Computed values

rSCAN gives AlInO₃ (C2/m) a unit-cell volume of 216.6 Å³, a number of atoms in the cell of 20 and a volume per atom of 10.83 Å³.
DFT (r2SCAN) gives strontium acetylide (Cmce) a unit cell volume (12 atoms) of 228.8 Å³.
optB88-vdW predicts that naquite (iron monosilicide) has a conventional cell volume of 88.64 Å³, a number of atoms in the cell of 8 and a volume per atom of 11.08 Å³.
DFT (PBEsol) gives AgCl₆IrLi₂ (P3̄m1) a unit cell volume (Z = 1) of 278.3 Å³ and a volume per atom of 27.83 Å³.
PET-OMAD-S (machine-learned potential) predicts that HgPbS₄Sn₂ (P2/m) has a unit cell volume (Z = 1) of 185.9 Å³.
SevenNet-l3i5 (machine-learned potential) predicts that GaS₃Sb₃Se₃ (R3) (remark: doubtful: it relaxed to a cell whose proportions differ from the given one's by over 8%) has a volume of the unit cell (hexagonal axes, 30 atoms) of 876.3 Å³.
DFT (r2SCAN) gives Ir₄Mn (P2₁/c) a volume of the conventional unit cell (Z = 4) of 281.0 Å³ and a volume per atom of 14.05 Å³.
PET-OMat-S (machine-learned potential) gives Ge₂Ru₆SnZr₃ (Immm) a unit cell volume (Z = 2) of 383.3 Å³.
DFT (r2SCAN) predicts that AlGa₃La (I4mm) has a cell volume (Z = 2) of 207.1 Å³ and a volume per atom of 20.71 Å³.
PET-OMat-S (machine-learned potential) predicts that arsenic dioxide (C2/c) has a cell volume V (Z = 8) of 263.2 Å³ and a volume per atom of 10.96 Å³.
DFT (PBEsol) predicts that Cr₃Rb₃SSe₅ (Cm) has a conventional cell volume (Z = 2) of 559.5 Å³.
r2SCAN-L gives CaNiN (P42/mmc) a unit cell volume (6 atoms) of 88.04 Å³ and a volume per atom of 14.67 Å³.
DFT (r2SCAN) predicts that AsGaInP (Pmc2₁) has a unit cell volume of 193.2 Å³ and a number of atoms in the cell of 8.
r2SCAN+rVV10 gives Ta2NbMo3 (R-3m) a unit cell volume (hexagonal axes) of 309.8 Å³ and a number of formula units Z of 3.
DFT (r2SCAN) gives Ge₃Hf (Cmcm) a cell volume (16 atoms) of 311.4 Å³ and a volume per atom of 19.46 Å³.
DFT (PBEsol) gives Mg2Cu3ZnS6 (P2/m) a cell volume of 187.3 Å³ and a number of formula units Z of 1.
MACE-MPA-0 (machine-learned potential) gives Pt3Ir2Al (Cmmm) a unit cell volume of 356.8 Å³ and a number of formula units Z of 4.
r2SCAN+D3(BJ) gives AlGaTe₂ (Cm) a volume of the unit cell (24 atoms) of 740.8 Å³.
DFT (r2SCAN) gives F₅Hg₃ (I4/mmm) a conventional cell volume (Z = 4) of 491.5 Å³.
r2SCAN+U predicts that BMn₂O₄ (Pnma) has a cell volume V of 278.3 Å³ and a number of atoms in the cell of 28.
DFT (r2SCAN) predicts that Hg₃S₂Te₂Zn (Cm) has a unit cell volume of 458.4 Å³ and a number of atoms in the cell of 16.
hybrid DFT (HSE06) gives PbRuSiY (P2₁/m) a volume of the conventional unit cell of 165.7 Å³, a number of formula units Z of 2 and a volume per atom of 20.71 Å³.
DFT (PBEsol) predicts that C₃O₈Sn (C2/m) has a cell volume (Z = 2) of 226.2 Å³.
BLYP gives rock-salt rubidium chloride a conventional cell volume of 318.0 Å³ and a number of atoms in the cell of 8.
rev-vdW-DF2 predicts that Bi₂SnTe₄ (I4̄m2) has a unit cell volume of 512.4 Å³, a number of atoms in the cell of 14 and a volume per atom of 36.60 Å³.
DFT-LDA gives B₂MgS₄ (I4/m) a unit cell volume of 226.7 Å³, a number of atoms in the cell of 14 and a volume per atom of 16.19 Å³.
EAM (force field) gives MoTi (Cmme) a unit cell volume of 132.2 Å³ and a number of formula units Z of 4.
DFT (PBE) gives scheelite-type barium tungsten oxide a unit cell volume (24 atoms) of 424.9 Å³.
hybrid DFT (HSE06) gives In₂O₇Ti₂ (C2/m) a cell volume of 299.8 Å³ and a number of atoms in the cell of 22.
PET-OMAD-S (machine-learned potential) gives AgAlCd₂Te₄ (I4̄2m) a unit cell volume of 513.3 Å³, a number of formula units Z of 2 and a volume per atom of 32.08 Å³.
DFT (r2SCAN) gives Au₂Mg₃Pt (P4/mmm) a volume of the conventional unit cell of 100.9 Å³ and a number of atoms in the cell of 6.
DFT (r2SCAN) gives Sc2NiIn8 (P4/mmm) a volume of the conventional unit cell of 238.8 Å³ and a number of atoms in the cell of 11.